Simulation summary

SnZrS2Se2 (#6) was studied in PBE+D3(BJ), where its unit-cell volume equals 143.6 Å³ and its number of formula units Z equals 1.

ZnMg4Se5 (#160) was studied in r2SCANh, where its unit-cell volume (hexagonal axes) equals 765.3 Å³, its number of formula units Z equals 3 and its volume per atom equals 25.51 Å³.

NaCl (#63) was studied in r2SCAN+rVV10, where its volume of the unit cell equals 175.8 Å³, its number of formula units Z equals 4 and its volume per atom equals 21.98 Å³.

Within WC, Nb2TaZr2N5 (#160) is found to have a cell volume V (hexagonal axes) of 333.1 Å³ and a number of formula units Z of 3.

Within HSE06, WCu5Si4 (#123) is found to have a volume of the conventional unit cell of 132.0 Å³ and a number of formula units Z of 1.

Within HSEsol, MoMg4TeO10 (#38) is found to have a unit cell volume (Z = 2) of 375.5 Å³ and a volume per atom of 11.74 Å³.

In4GeS3 (I4/mmm) was studied in r²SCAN, where its cell volume V (16 atoms) equals 354.2 Å³.

MgSc2Fe (P4/mmm) was studied in PBEsol, where its conventional cell volume (Z = 1) equals 75.14 Å³.

Within PBEsol, Al4S4TeSe (#44) is found to have a volume of the unit cell of 488.5 Å³, a number of formula units Z of 2 and a volume per atom of 24.43 Å³.

V3Se3I (#156) was studied in r2SCAN+D4, where its unit cell volume (7 atoms) equals 152.7 Å³.

Bi3Hg (#139) was studied in r²SCAN, where its conventional cell volume (8 atoms) equals 239.4 Å³.

Sc2Te3 (R-3m) was studied in LDA, where its unit-cell volume (hexagonal axes, 15 atoms) equals 419.4 Å³.

Within r2SCAN+rVV10, TaKOBr4 (#5) is found to have a cell volume of 374.5 Å³ and a number of atoms in the cell of 14.

Within PET-OMat-S (machine-learned potential), Ru8Nb4TaTi3 (#99) is found to have a unit cell volume (Z = 1) of 248.5 Å³.

YSc2 (#191) was studied in HSE06, where its unit cell volume (3 atoms) equals 83.12 Å³ and its volume per atom equals 27.71 Å³.

Within PBE, BiCuF4 (#166) is found to have a volume of the conventional unit cell (hexagonal axes) of 267.0 Å³ and a number of atoms in the cell of 18.